r2SCAN+rVV10 predicts that AuAgI₂ (P4̄2m, no. 111) has a volume of the unit cell (Z = 2) of 262.0 Å³. GGA-PBEsol predicts that RhSrKH₆ (F4̄3m, no. 216) has a volume of the unit cell of 450.3 Å³ and a number of atoms in the cell of 36.